Calculated properties

Ge2 Li1 O6 Y1 (C2/c); DFT (r2SCAN); O 2p PDOS per atom integrated over occupied states: 5.0; band center ε_2p − E_VBM of occupied O states: -1.82 eV
Fe1 P1 Se1 (P21/c), n-type conduction; HSE06+SOC; peak thermoelectric power factor per relaxation time at 300 K: 7.2 ×10¹⁰ W/(m K² s); peak thermoelectric power factor per relaxation time at 600 K: 23 ×10¹⁰ W/(m K² s); peak thermoelectric power factor per relaxation time at 900 K: 38 ×10¹⁰ W/(m K² s)
MgHfCu2 (P4/mmm); DFT (r2SCAN); saturation magnetic polarisation Js: 0.060 T; spin polarization P at the Fermi energy: 20 %
F-43m ZnS(110) on C2/m Al2O3(100); r2SCAN+rVV10 with HSE06 band edges; valence band offset of ZnS with respect to Al2O3: 1.47 eV; conduction band offset of ZnS with respect to Al2O3: -1.76 eV
Br9 Hf2 Rb1 (P2/c); r2SCAN+rVV10; elastic stiffness constant C46: 0.3 GPa
Zn2SiO4 (I-42d), at 9 GPa; DFT (r2SCAN); εs: 10.5 [experimental value: Zn2SiO4 (willemite, R-3) at ambient pressure: static permittivity = 6.5 (ceramic, at microwave frequency)]
Cr3 V1 (Cmcm); r2SCAN+SOC; orbital moment μL of V for b-axis magnetisation: -0.022 μ_B; vanadium orbital moment m_orb for S ∥ a: -0.019 μ_B
Mg1 Ni1 Pt2 (P4/mmm); DFT (r2SCAN); spectral extent of optical hyperbolicity: 0.00 eV; average imaginary part of the interband relative permittivity (800–2500 nm): 63